Computed values

BiRuO3 (R3m, rhombohedral) | GGA-PBE | volume of the conventional unit cell (hexagonal axes) 201.6 Å³ | number of atoms in the cell 15 | volume per atom 13.44 Å³
Sc4Zr3O12 (P-1) | r²SCAN | volume of the conventional unit cell (Z = 1) 222.9 Å³
Sr3PdBi3 (C2/m, monoclinic) | r²SCAN+rVV10 | volume of the conventional unit cell 897.1 Å³ | number of formula units Z 4 | volume per atom 32.04 Å³
Sc3Ti5C8 (R-3m, rhombohedral) | r²SCAN | volume of the conventional unit cell (hexagonal axes, 48 atoms) 528.0 Å³ | volume per atom 11.00 Å³
Cu2RuO5 (P-1, triclinic) | r²SCAN | volume of the conventional unit cell 324.8 Å³ | number of formula units Z 4
Sc4AsS2 (Cmcm, orthorhombic) | r²SCAN | volume of the conventional unit cell (28 atoms) 539.8 Å³ | volume per atom 19.28 Å³
CuSc2O4 (P21/c, monoclinic) | r²SCAN+rVV10 | volume of the conventional unit cell (14 atoms) 154.3 Å³
cubic thallium(I) hexafluorosilicate | HSE06 | volume of the conventional unit cell 646.2 Å³ | number of atoms in the cell 36 | volume per atom 17.95 Å³
Ca2Pt3Sb (R-3m, rhombohedral) | GGA-PBEsol | volume of the conventional unit cell (hexagonal axes, 18 atoms) 351.3 Å³
MnAlZrO5 (P21/c, monoclinic) | r²SCAN+U | volume of the conventional unit cell (64 atoms) 656.6 Å³ | volume per atom 10.26 Å³
Nb6NiAg (Pm-3, cubic) | r²SCAN+rVV10 | volume of the conventional unit cell (Z = 1) 135.3 Å³
Y31ZrAg32 (Im-3m, cubic) | r²SCAN | volume of the conventional unit cell (128 atoms) 3034 Å³